formula; symmetry; functional; mean distance from Ta to its 14 nearest neighbours [Å]; mean distance from Nb to its 14 nearest neighbours [Å]
monoclinic TaNb₃Au; Cm; r2SCAN; 3.044; 3.045